Computed values

compound & space group & system & method & computed electronic band gap [eV] \\
\hline
rhombohedral GeSi8C & R3m & at 16 gigapascals & r2SCAN meta-GGA & 0.0 \\